Calculated properties

## Ba3Cu3Sc4O12 (I4/mcm, #140), 600 K
r2SCAN results
frequency below which heat is carried in 100 nm grains (50%): 55 cm-1
frequency below which heat is carried in 100 nm grains (90%): 350 cm-1